First-principles data

| Formula | Symmetry | Method | Remark | Result |
|---|---|---|---|---|
| ZnCaSbH | R-3m, No. 166 | PBEsol+D3(BJ) | - | unit cell volume (hexagonal axes) 470.1 Å³; number of atoms in the cell 24; volume per atom 19.59 Å³ |
| Ta2CSe2 | P-3m1, No. 164 | r2SCAN | - | unit cell volume 89.60 Å³; number of atoms in the cell 5 |
| SrB2S4 | I4/m | PBEsol+D3 | - | unit cell volume (Z = 2) 255.3 Å³ |
| AlIn2Sb3 | P3m1, No. 156 | LDA | - | unit cell volume 189.3 Å³; number of formula units Z 1; volume per atom 31.55 Å³ |
| Zn3MgSc4 | R-3m, No. 166 | r2SCAN | - | unit cell volume (hexagonal axes) 467.3 Å³; number of formula units Z 3 |
| AlGa8Ni6 | R-3, No. 148 | r2SCAN | - | unit cell volume (hexagonal axes) 610.0 Å³; number of atoms in the cell 45 |
| Au5Pm3 | Cmcm, No. 63 | r2SCAN | - | unit cell volume 747.8 Å³; number of formula units Z 4; volume per atom 23.37 Å³ |
| tetragonal YOF | - | r2SCAN+rVV10 | - | unit cell volume (Z = 2) 79.32 Å³; volume per atom 13.22 Å³ |
| NiSbO2I | P2_1/m, No. 11 | r2SCAN+U+rVV10 | - | unit cell volume (Z = 2) 199.9 Å³ |
| TiZnO3 | Pm-3m, No. 221 | PBE | - | unit cell volume (Z = 1) 56.68 Å³ |
| BaLi4P2 | R-3m, No. 166 | SevenNet-0+D3(BJ) (machine-learned potential) | - | unit cell volume (hexagonal axes, Z = 3) 386.5 Å³ |
| Ge2SiO7B | P2, No. 3 | r2SCAN+rVV10 | - | unit cell volume 330.4 Å³; number of atoms in the cell 22 |
| Li9SiGe2 | Immm, No. 71 | r2SCAN | - | unit cell volume 351.0 Å³; number of formula units Z 2 |
| Ga5CoTi | P4/mmm, No. 123 | r2SCAN | - | unit cell volume (Z = 1) 104.4 Å³ |
| Fe4Al3 | I4/mmm | r2SCAN | - | unit cell volume (Z = 2) 178.0 Å³ |
| Li4Au2CdSn | R3m | revPBE | - | unit cell volume (hexagonal axes, Z = 3) 431.3 Å³; volume per atom 17.97 Å³ |
| VMo3S7Se | Cm, No. 8 | GFN1-xTB (tight binding) | doubtful: it relaxed to a cell whose proportions differ from the given one's by over 8% | unit cell volume (Z = 2) 414.9 Å³ |
| Pd2Co3Fe | P-3m1, No. 164 | PBEsol | - | unit cell volume (6 atoms) 73.10 Å³ |
| L10 GaNi2Fe | - | PBEsol | - | unit cell volume (8 atoms) 90.28 Å³ |
| Ag2MgSiS4 | Pmn21 | r2SCAN | - | unit cell volume 345.1 Å³; number of formula units Z 2 |
| InKS2 | C2/c, No. 15 | r2SCAN | - | unit cell volume 1816 Å³; number of atoms in the cell 64 |
| NbTiSi2 | Immm, No. 71 | r2SCAN | - | unit cell volume 121.1 Å³; number of formula units Z 2 |
| VMgO3 | Cmcm, No. 63 | PET-OMat-S (machine-learned potential) | - | unit cell volume 290.1 Å³; number of formula units Z 4 |
| Al5Ga2Th6CsGe2Si9 | P-6m2, No. 187 | r2SCAN | - | unit cell volume 560.0 Å³; number of formula units Z 1 |